Simulation summary

CrPt6Zn in P4/mmm, no. 123
functional: DFT (r2SCAN)
absolute local spin moment on Cr including SOC: 3.02 Bohr magnetons